Computed values

crystal & symmetry & case & method & remark & thermoelectric power at 900 K and a carrier density of 1e+18 cm⁻³ [μV K⁻¹] & thermoelectric power at 900 K and a carrier density of 1e+19 cm⁻³ [μV K⁻¹] & thermoelectric power at 900 K and a carrier density of 1e+20 cm⁻³ [μV K⁻¹] & thermoelectric power at 900 K and a carrier density of 1e+21 cm⁻³ [μV K⁻¹] \\
\hline
pyrite-type lead dioxide & Pa$\bar{3}$ & valence-band holes & r2SCAN with spin–orbit coupling & The undoped crystal's own electrons and holes change the coefficient by 10 μV/K or more up to 10²¹ per cm³ at 300 K, up to 10²¹ at 600 K and up to 10²¹ at 900 K, and the second set's often at heavier doping and lower temperature too. Those values, of which some even have their sign reversed, hang on the overlap, and on giving electrons and holes the same relaxation time. r2SCAN can close a real gap. HSE06 gives these bands no gap & -42 & -40 & -27 & 91 \\
praseodymium bromide & P6$_{3}$/m & electrons as charge carriers & r2SCAN with spin–orbit coupling & - & -747 & -549 & -355 & -186 \\
scheelite-type rubidium perrhenate & - & valence-band holes & HSE06 with spin–orbit coupling & The holes are so heavy that they may hop rather than move in bands, which the calculation assumes & 904 & 706 & 507 & 309 \\
scandium(III) selenide & Fddd & electrons as charge carriers & HSE06 with spin–orbit coupling & - & -647 & -451 & -256 & -90 \\